Crystal & Space group & Theory & Result \\
\hline
MgTaRh2 & Fm-3m & MACE-MPA-0 (machine-learned potential) & arithmetic mean of the Voigt and Reuss shear moduli 28.92 GPa; VRH Young's modulus 82.13 GPa; elastic stiffness constant C11 173.0 GPa; elastic stiffness constant C12 170.4 GPa; elastic stiffness constant C44 90.12 GPa; ν (Hill average) 0.420 \\
TaW7 & Cmmm & PET-MAD-S 1.6 (machine-learned potential) & arithmetic mean of the Voigt and Reuss shear moduli 117.0 GPa; VRH Young's modulus 298.5 GPa; ΔE relative to Immm -2.71 meV atom⁻¹; ν (Hill average) 0.276; polycrystalline longitudinal sound velocity 4.476 km s⁻¹; polycrystalline transverse sound velocity 2.491 km s⁻¹ \\